PBEsol+DMFT predicts that Co4 Fe1 In5 (space group No. 123) ([110] axis strained uniaxially by +0.8%) has an electronic specific heat coefficient Cel/T of 52.99 mJ/(mol K²).
PBEsol+DMFT predicts that CoAg2AuIn2 (space group P3m1) has an electronic specific heat coefficient Cel/T of 75.60 mJ/(mol K²).
PBEsol+DMFT gives RhNi2Co3 (space group P4/mmm) an electronic specific heat coefficient Cel/T of 110.94 mJ/(mol K²).
PBEsol+DMFT predicts that Ta2PdSb3 (space group P-4m2) has an electronic specific heat coefficient Cel/T of 9.108 mJ/(mol K²).
PBEsol+DMFT predicts that Co3 Ni2 Pd2 (space group No. 12) has an electronic specific heat coefficient Cel/T of 227.92 mJ/(mol K²).
PBEsol+DMFT gives La2 Mo1 S1 Te4 (space group No. 6) an electronic specific heat coefficient Cel/T of 18.128 mJ/(mol K²).
PBEsol+DMFT predicts that the (110) Co1 Ge2 Ir1 surface (space group No. 225) (8.5 Å thick) has an electronic specific heat coefficient Cel/T of 12.692 mJ/(mol K²).
PBEsol+DMFT predicts that N2 V2 W1 Zr1 (space group No. 51) has an electronic specific heat coefficient Cel/T of 7.362 mJ/(mol K²).
PBEsol+DMFT predicts that MgRuIrSn (space group F-43m) has an electronic specific heat coefficient Cel/T of 3.060 mJ/(mol K²).
PBEsol+DMFT gives Cu1 Ru2 W1 (space group No. 47) an electronic specific heat coefficient Cel/T of 4.628 mJ/(mol K²).
PBEsol+DMFT predicts that Al1 Nb3 Pt1 W3 (space group No. 146) has an electronic specific heat coefficient Cel/T of 24.488 mJ/(mol K²).
PBEsol+DMFT gives MoP2 (space group Cmc21) (-0.8% biaxial strain in the (001) plane) an electronic specific heat coefficient Cel/T of 1.344 mJ/(mol K²).
PBEsol+DMFT predicts that Ca1 Ge2 Rh2 (space group No. 139) has an electronic specific heat coefficient Cel/T of 3.780 mJ/(mol K²).
PBEsol+DMFT predicts that FeAl6Ge2 (space group P-62m) has an electronic specific heat coefficient Cel/T of 6.840 mJ/(mol K²).
PBEsol+DMFT predicts that Ni2 Pd9 Se1 (space group No. 123) has an electronic specific heat coefficient Cel/T of 45.34 mJ/(mol K²).
PBEsol+DMFT gives Co2 Cu1 Ni3 Pt1 (space group No. 2) an electronic specific heat coefficient Cel/T of 123.48 mJ/(mol K²).
PBEsol+DMFT gives Mg2NiAg (space group Fm-3m) an electronic specific heat coefficient Cel/T of 4.560 mJ/(mol K²).
PBEsol+DMFT gives Cu1 Ni4 Pt5 (space group No. 123) an electronic specific heat coefficient Cel/T of 64.64 mJ/(mol K²).
PBEsol+DMFT predicts that TaMnC (space group P-62m) has an electronic specific heat coefficient Cel/T of 5.319 mJ/(mol K²).
PBEsol+DMFT gives cubic BaMoO₃ ([111] axis strained uniaxially by -1%) an electronic specific heat coefficient Cel/T of 8.115 mJ/(mol K²).
PBEsol+DMFT gives ordered Ta₀.₂₅Nb₀.₇₅Co₂Al (space group No. 221) an electronic specific heat coefficient Cel/T of 23.220 mJ/(mol K²).
PBEsol+DMFT gives Co1 Fe1 Ga1 Ti1 (space group No. 216) an electronic specific heat coefficient Cel/T of 1.600 mJ/(mol K²).
PBEsol+DMFT predicts that Al1 Pd2 Y1 (space group No. 194) ([11-20]–[1-100] shear strain: +3.38%) has an electronic specific heat coefficient Cel/T of 4.948 mJ/(mol K²).
PBEsol+DMFT gives Ag5NiSn2 (space group R3m) an electronic specific heat coefficient Cel/T of 8.000 mJ/(mol K²).